{"formula": "CSi2", "sg": "C2/m, no. 12", "xc": "PET-OMat-S (machine-learned potential)", "cell volume (12 atoms) [Å³]": 161.1}
{"formula": "SiSn", "sg": "Cm", "xc": "GGA-PBEsol", "cell volume [Å³]": 428.3, "number of atoms in the cell": 16}
{"formula": "Mg3Zn3SSe5", "sg": "Cm, no. 8", "xc": "r²SCAN", "cell volume (24 atoms) [Å³]": 571.9}
{"formula": "Tm2MoO6", "sg": "C2/c, no. 15", "xc": "r²SCAN", "cell volume (Z = 8) [Å³]": 876.2}